DFT results

With LDA, we obtain for Ba2Sr2PbGeS8 (space group Pm, No. 6) (remark: doubtful: it includes the strain energy of another functional's geometry) an energy of mixing from BaSrGeS4 and BaSrPbS4 in the P21/m structure of 8.671 meV/atom.
Calculations on a random substitutional alloy of (VxFe1−x)2O3 (x = 0.375) (space group R-3c, No. 167) with r2SCAN+U yield a mean sizes of spin moments in atomic spheres (V) of 1.41 μB, a mean sizes of spin moments in atomic spheres (Fe) of 3.87 μB and a mean sizes of spin moments in atomic spheres (O) of 0.09 μB.
Calculations on Mn on Li's site in LiCuO (space group I4/mmm) with r2SCAN with HSE06 band edges yield a zero phonon line (hole capture at charge 0) of 1.73 eV, a relaxation energy (hole capture at charge 0) of 0.21 eV, a mean phonon energy (hole capture at charge 0) of 52 meV, a lower bound on the Huang Rhys factor (hole capture at charge 0) of 4.0, a classical barrier to nonradiative capture (hole capture at charge 0) of 2.74 eV and an emission peak if radiative (hole capture at charge 0) of 1.52 eV.
Calculations on C9H15NO7 (space group P21) with r2SCAN+rVV10 yield a distance to the next valence band of 0.14 eV.
Calculations on La3BeCrS7 (space group P63, No. 173) with r2SCAN yield an electron density of states mass of 6.1 m_e, an effective density of conduction states at 300 K of 3.8e+20 per cm³, a distance to the next conduction band of its spin of 0.00 eV, a hole mass of 1.1 m_e, a hole density of states mass of 1.1 m_e and an effective density of valence states at 300 K of 2.9e+19 per cm³.
With r2SCAN, we obtain for a (001)-oriented surface of phoenicochroite (basic lead chromate) (ISPIN = 1) a surface energy of 0.33 J/m².
With r2SCAN+rVV10, we obtain for rhombohedral graphite (C) (space group R-3m) (-2.4% biaxial strain in the (0001) plane) a strain normal to the (0001) plane of -0.624 %.
With r2SCAN, we obtain for Zr2BiP (space group R3m, No. 160) a sunlight absorbed by an opaque piece of 46 %, a daylight through a 10 nm film of 22 %, a width of hyperbolic range of 0.00 eV and a mean interband ε2 from 800 to 2500 nm of 39.
With r2SCAN, we obtain for aluminum phosphate (space group C2, No. 5) an elastic constant (C11) of 20.0 GPa, an elastic constant (C12) of 5.7 GPa, an elastic constant (C13) of 4.5 GPa, an elastic constant (C22) of 45.5 GPa, an elastic constant (C23) of -5.6 GPa and an elastic constant (C33) of 32.3 GPa.
Calculations on RaErAgTe3 (space group Cmcm, No. 63) with r2SCAN+rVV10 (remark: 4f levels left out) yield an energy above hull of 0.0 meV/atom, a density of 7.49 g/cm³ and a formation energy with spin-orbit coupling of -1.427 eV/atom.
Calculations on TiIrZn (space group P-3m1, No. 164) with r2SCAN yield a shear modulus of 60.3 GPa, a Young's modulus of 164 GPa, a Poisson ratio of 0.36, a density of 11.6 g/cm³, a hydrostatic bulk modulus of 193 GPa and a universal anisotropy index of 4.4.
Calculations on Cd4PoSe3 (space group Pmm2, No. 25) with r2SCAN+rVV10 shifted to the HSE06 gap yield a refractive index at long wavelengths of 2.74, an electronic permittivity of 7.51, a refractive index at 589 nm of 2.82, a birefringence at long wavelengths of 0.111, a birefringence at 589 nm of 0.039 and an onset of direct absorption at 1 per μm of 0.77 eV.